DFT results

| Formula | Space group | Case | Method | Result | experimental value |
|---|---|---|---|---|---|
| rhombohedral ordered Mg0.5Zn0.5O | No. 166 | - | r²SCAN | calculated band gap 3.38 eV | Mg0.5Zn0.5O (alloy): band gap 4.5 eV (film) |
| monoclinic NpPuO6Br2 | No. 12 | - | r²SCAN | volume 21.1 Å³/atom | - |
| tetragonal Mg4IrCu | No. 97 | under 5 GPa pressure | r²SCAN | lowest optical phonon at the zone centre (negative if imaginary) 109.7 cm⁻¹ | - |
| tetragonal Ba2ZnCu | No. 123 | - | r2SCAN+D3(BJ) | volume 31.6 Å³/atom | - |
| Sc3Ni2Zn | P4/mmm | - | MACE-MPA-0 (machine-learned potential) | lowest optical phonon at the zone centre (negative if imaginary) 82.55 cm⁻¹ | - |
| Rh2PtSb | Immm | - | r²SCAN | states at the Fermi level 1.09 per eV per atom | - |
| tantalum hemicarbide (0001) [P-3m1] deposited on cadmium diphosphide (100) [Pna21] | - | - | r2SCAN+rVV10 | shortest distance across 2.49 Å; interface dipole 1.11 eV | - |
| orthorhombic ZrWCr | No. 74 | - | r²SCAN | sizes of spin moments (with spin-orbit coupling, Cr) 1.84 μB | - |